Simulation summary

[HSE06+D3] hexagonal HgO, -1.5% equibiaxial strain in (10-10): m_e* = 1.26 m_e
[r2SCAN+U] LaMnGeO5 (P-1): E_hull = 0.0 meV/atom, volumetric mass density = 5.64 g/cm^3